Task: estimate the GGA-PBE result for yttrium scandium indium nitride (YScInN3) [#156].
Answer: total (electronic + ionic) dielectric constant 50.8

Task: estimate the r2SCAN+rVV10 result for PtO2 [I4/m].
Answer: net spin moment 0.00 μB/atom